formula & symmetry & functional & result \\
\hline
C₄CaN₄S₄Sr & C2, #5 & PET-OMAD-S (machine-learned potential) & volume of the unit cell 495.2 Å³; number of formula units Z 2; volume per atom 17.69 Å³ \\
HfTiCoNi & Amm2 & r2SCAN+rVV10 & volume of the unit cell (8 atoms) 115.3 Å³ \\
NiZn & R3̄m, #166 & DFT (r2SCAN) & volume of the unit cell (hexagonal axes) 222.7 Å³; number of formula units Z 9 \\
GeLi₂SnTe₄ & Cm, #8 & DFT (PBEsol) & volume of the unit cell (16 atoms) 464.0 Å³; volume per atom 29.00 Å³ \\